First-principles data

With DFT (r2SCAN), we obtain for AlZn2CuTe4 in I-42m a magnetic moment of 0.00 μB/formula unit. With DFT (r2SCAN), we obtain for Zr15Y16SiO56 in R-3m a magnetic moment of 0.00 μB/formula unit. Calculations on Pt2MnMg in Pmmm with PBEsol+SOC yield a magnetic moment of 0.00 μB/formula unit. With hybrid DFT (HSE06), we obtain for BaLa2Re4O12 in Amm2 a magnetic moment of 0.00 μB/formula unit. With r²SCAN-L, we obtain for NiCo2Mo in I-4m2 (remark: another spin order may be lower) a magnetic moment of 2.05 μB/formula unit. With DFT-PBE, we obtain for Fe2Ni in Fm-3m (remark: another spin order may be lower) a magnetic moment of 6.5 μB/formula unit. With AM05, we obtain for Pd3Co2 in C2/m (remark: another spin order may be lower) a magnetic moment of 4.78 μB/formula unit. Calculations on Mn3Si in Fm-3m with DFT-PBE (remark: doubtful) yield a magnetic moment of 1.10 μB/formula unit. Calculations on NiFeB in Ima2 with DFT-PBEsol yield a magnetic moment of 2.07 μB/formula unit. With hybrid DFT (HSE06), we obtain for Mn2SrSb2 in P-3m1 (remark: not the ground state; doubtful: it relaxed to a cell whose proportions differ from the given one's by over 8%) a magnetic moment of 10.00 μB/formula unit. With DFT (r2SCAN), we obtain for PtSr3N2S2 in P1 a magnetic moment of 0.00 μB/formula unit. With rev-vdW-DF2, we obtain for Pm2TlI2 in R-3m (remark: 4f moments left out) a magnetic moment of 0.00 μB/formula unit. With hybrid DFT (HSE06), we obtain for CuSiAsS in R3m a magnetic moment of 0.00 μB/formula unit. Calculations on MnCs3Br5 in I4/mcm with hybrid DFT (HSE06) yield a magnetic moment of 5.00 μB/formula unit. Calculations on Tl2PO3 in Pbca with r²SCAN+rVV10 yield a magnetic moment of 0.00 μB/formula unit. With r²SCAN+rVV10, we obtain for Cr3PbO6 in C2/m a magnetic moment of 0.00 μB/formula unit.